formula, space group, method, width of the energy window where the principal components of Re ε differ in sign [eV], metric chroma (C*), L*, redness (a*), b* value, smallest eigenvalue of the plasma frequency tensor [eV]
ScAlGe, Cmcm, r2SCAN, 0.00, 2, 78, 0.00, 2, 3.44
CaAu, Cmcm, r2SCAN, 0.00, 15, 73, 14, 7, 4.08